Simulation summary

With r2SCAN with HSE06 band edges, we obtain for Sb vacancy in MgTa2Ir3Sb3 [Cc] (site 4a at 0.24 0.08 0.76, in the growth that favours it most) (remark: further charges may be stable) a formation energy at the VBM for charge state +1 of 4.23 eV, a formation energy at the VBM for charge state 0 of 4.43 eV, a formation energy at the VBM for charge state -1 of 4.82 eV, a formation energy at the VBM for charge state -2 of 5.79 eV and a formation energy at the VBM for charge state -3 of 6.93 eV.

With r2SCAN + SOC, we obtain for holes in Bi(SO3)F [P21/m] a thermoelectric power (TEP) at 600 K with doping of 1e+18 per cubic centimetre of 745 uV/K, a thermoelectric power (TEP) at 600 K with doping of 1e+19 per cubic centimetre of 546 uV/K, a thermoelectric power (TEP) at 600 K with doping of 1e+20 per cubic centimetre of 348 uV/K and a thermoelectric power (TEP) at 600 K with doping of 1e+21 per cubic centimetre of 155 uV/K.